First-principles data

SnCdTe2 (space group I-42d, No. 122), temperature: 300, bands: hse06, doping: 20 by r²SCAN's bands fitted to HSE06's (with spin-orbit coupling) -> band gap (+) or band overlap (−) of the band structure used, in HSE06 with SOC 0.54 eV
La2GeS (space group I41/amd, No. 141), temperature: 300, bands: hse06, doping: 20 by r²SCAN's bands fitted to HSE06's (with spin-orbit coupling) -> band gap (+) or band overlap (−) of the band structure used, in HSE06 with SOC -0.28 eV